Calculated properties

LiSrAlF6 (P-31c) / r2SCAN meta-GGA / magnetic moment per formula unit 0.00 μB